{"compound": "Ag₂CuV₂F₁₄", "space_group": "P2₁, #4", "method": "r2SCAN+U+rVV10", "magnetic moment [μB/formula unit]": 0.00}
{"compound": "ScRuGa₂", "space_group": "P2₁/m, #11", "method": "DFT-r2SCAN", "total spin moment [μB per formula unit]": 0.00}
{"compound": "LuPd", "space_group": "P4/nmm", "method": "DFT-r2SCAN", "total spin moment [μB/formula unit]": 0.00}
{"compound": "CuMn₂WO₆", "space_group": "P1, #1", "method": "r2SCAN+U+rVV10", "remark": "the magnetic order is undecided", "total spin moment [μB per formula unit]": 0.00}
{"compound": "VZnC", "space_group": "P2₁/m, #11", "method": "DFT-r2SCAN", "magnetic moment per formula unit [μB]": 0.00}
{"compound": "YZnF₅", "space_group": "C2/c, #15", "method": "DFT-r2SCAN", "magnetic moment [μB per formula unit]": 0.00}
{"compound": "Ba₂PbB₆O₁₂", "space_group": "R3̄, #148", "method": "DFT-r2SCAN", "total magnetic moment [μB/formula unit]": 0.00}
{"compound": "VPS₃", "space_group": "Pnnm, #58", "method": "r2SCAN+rVV10", "total magnetic moment [μB per formula unit]": 0.00}